Calculated properties

At the PET-OMat-S+D3(BJ) (machine-learned potential) level, InSc3N4 (P2/m, no. 10) shows a volume of the conventional unit cell of 185.6 Å³ and a number of formula units Z of 2.